Simulation summary

With r2SCAN, we obtain for monoclinic Sc3Cu2In4 (C2/m, monoclinic) a d_NN(Cu–In) of 2.58 Å, a d_NN(Sc–Cu) of 3.02 Å and a d_NN(Sc–In) of 3.02 Å.

With r²SCAN+rVV10, we obtain for monoclinic C11H14N2O7S (P2_1, monoclinic) a d_NN(H–O) of 0.97 Å, a d_NN(H–N) of 1.04 Å, a d_NN(C–H) of 1.08 Å, a d_NN(C–O) of 1.23 Å, a d_NN(C–N) of 1.36 Å and a d_NN(O–S) of 1.44 Å.

With r2SCAN, we obtain for rhombohedral Ba2NiIrGa6 (R-3m, rhombohedral) a d_NN(Ni–Ga) of 2.41 Å, a d_NN(Ir–Ga) of 2.47 Å and a d_NN(Ba–Ga) of 3.44 Å.

Calculations on tetragonal Mg2Rh5AuB2 (P4/mbm, tetragonal) with r2SCAN yield a d_NN(Rh–B) of 2.11 Å, a d_NN(Mg–B) of 2.68 Å and a d_NN(Rh–Au) of 2.70 Å.

With r²SCAN+rVV10, we obtain for rhombohedral Li3YTe3 (R-3, rhombohedral) a d_NN(Li–Te) of 2.74 Å and a d_NN(Y–Te) of 3.08 Å.

With r²SCAN+rVV10, we obtain for trigonal KAu3S2 (P-3m1, trigonal) a d_NN(Au–S) of 2.34 Å and a d_NN(K–S) of 3.55 Å.

Calculations on tetragonal Pd6GaAl (P4/mmm, tetragonal) with r2SCAN yield a d_NN(Pd–Al) of 2.73 Å, a shortest Pd–Pd distance of 2.73 Å and a d_NN(Pd–Ga) of 2.74 Å.

With r2SCAN, we obtain for tetragonal CeGd4N5 (I4/m, tetragonal) a d_NN(Ce–N) of 2.47 Å and a d_NN(Gd–N) of 2.47 Å.

Calculations on rhombohedral CsRhTe2 (R-3m, rhombohedral) with r²SCAN+rVV10 yield a d_NN(Rh–Te) of 2.70 Å and a d_NN(Cs–Te) of 3.71 Å.

With r2SCAN, we obtain for CsRb2PtO4 (Immm) a d_NN(Pt–O) of 1.89 Å, a d_NN(Rb–O) of 2.85 Å and a d_NN(Cs–O) of 3.17 Å.

Calculations on monoclinic RbHgPdBr5 (C2/c, monoclinic) with r²SCAN+rVV10 yield a d_NN(Pd–Br) of 2.45 Å, a d_NN(Hg–Br) of 2.56 Å and a d_NN(Rb–Br) of 3.44 Å.

Calculations on orthorhombic La3Cu3Ga2 (Cmcm, orthorhombic) with r2SCAN yield a d_NN(Cu–Ga) of 2.47 Å and a d_NN(La–Cu) of 3.06 Å.

Calculations on rhombohedral LaThSe2 (R-3m, rhombohedral) with r²SCAN+rVV10 yield a d_NN(Th–Se) of 2.98 Å and a d_NN(La–Se) of 3.02 Å.

Calculations on Li6BeZrF12 (I41/amd) with r2SCAN yield a d_NN(Be–F) of 1.57 Å, a d_NN(Li–F) of 1.81 Å and a d_NN(Zr–F) of 2.07 Å.

Calculations on monoclinic Mn2Pd4Au3 (C2/m, monoclinic) with r2SCAN yield a d_NN(Mn–Pd) of 2.75 Å and a d_NN(Pd–Au) of 2.77 Å.

With r²SCAN+rVV10, we obtain for Cs4Pa3USe12 (Im-3m) a d_NN(U–Se) of 2.73 Å, a d_NN(Pa–Se) of 2.74 Å and a d_NN(Cs–Se) of 3.88 Å.

Calculations on Cr3Pd12Cu (P4/mmm) with r2SCAN yield a d_NN(Pd–Cu) of 2.72 Å, a shortest Pd–Pd distance of 2.72 Å and a d_NN(Cr–Pd) of 2.74 Å.

With r2SCAN, we obtain for apatite-type Sr10(PO4)6S a d_NN(P–O) of 1.54 Å, a d_NN(Sr–O) of 2.49 Å and a d_NN(Sr–S) of 3.03 Å.

With r²SCAN+U, we obtain for monoclinic CsK2NpO4 (C2/m, monoclinic) a d_NN(Np–O) of 1.98 Å, a d_NN(K–O) of 2.64 Å and a d_NN(Cs–O) of 3.02 Å.

Calculations on tetragonal SrPtIn6 (P4/mmm, tetragonal) with r2SCAN yield a shortest In–In distance of 2.76 Å, a d_NN(Pt–In) of 2.80 Å and a d_NN(Sr–In) of 3.60 Å.

With r2SCAN, we obtain for hexagonal Zr5FeSn3 (P6_3/mcm, hexagonal) a d_NN(Zr–Fe) of 2.68 Å, a shortest Zr–Zr distance of 2.93 Å and a d_NN(Zr–Sn) of 2.96 Å.

Calculations on La2Mg5Ag5 (Pmmm) with r2SCAN yield a d_NN(Mg–Ag) of 2.78 Å and a d_NN(La–Ag) of 3.29 Å.

With r2SCAN, we obtain for tetragonal Li2PdF6 (P4_2/mnm, tetragonal) a d_NN(Pd–F) of 1.92 Å and a d_NN(Li–F) of 2.00 Å.

With r²SCAN+rVV10, we obtain for orthorhombic Rb3P11 (Pbcn, orthorhombic) a shortest P–P distance of 2.16 Å and a d_NN(Rb–P) of 3.40 Å.